Calculated properties

We ran r²SCAN+rVV10 on Ba4SiP4 (space group P-43n) (at 300 K) and found that its median MFP of heat-carrying phonons is 98 nm, its median group velocity v<sub>g</sub> of the heat carriers is 2.1 km s⁻¹ and its median heat-carrier lifetime is 42 ps.